Crystal & Symmetry & Method & Result \\
\hline
TiCoNiRh & No. 47 & DFT (r2SCAN) & shortest Co–Rh bond length 2.59 Å; shortest Ti–Ni bond length 2.59 Å \\
Ag2SO3 & P21/c & DFT (r2SCAN) & shortest S–O bond length 1.51 Å; shortest Ag–O bond length 2.28 Å \\
LaYAsS & No. 160 & r2SCAN+rVV10 & shortest Y–S bond length 2.85 Å; shortest Y–As bond length 2.87 Å; shortest La–S bond length 2.99 Å \\
Na3LaNd2Te6 & C2/m & r2SCAN+rVV10 & shortest Nd–Te bond length 3.18 Å; shortest Na–Te bond length 3.21 Å; shortest La–Te bond length 3.22 Å \\